DFT results

Crystal & Symmetry & Method & Energy relative to the P63mc structure [meV/atom] \\
\hline
tetragonal CaAgAs & I41md & SevenNet-l3i5 (machine-learned potential) & 89.40 \\